Calculated properties

- Ho2CP2O2 in C2/m, No. 12: r2SCAN meta-GGA (remark: another spin order may be lower) magnetic moment 7.97 μB/formula unit
- GaFeHfH in P4/nmm, No. 129: GGA-PBEsol magnetic moment 2.02 μB/formula unit
- CuMg2As2 in P3m1, No. 156: GGA-PBEsol magnetic moment 0.00 μB/formula unit
- Ru2MnNb in P4/mmm, No. 123: r2SCAN meta-GGA (remark: other calculations of this phase find no net moment) magnetic moment 4.01 μB/formula unit